Calculated properties

[r2SCAN] MgCoGe2O6 (C2/c), He_i center: binding energy of an extra helium atom to the host lattice = -1.45 eV, lattice volume expansion due to a single helium interstitial = 3.8 Å³, ΔM_tot of the cell on adding one He atom = 0.00 μ_B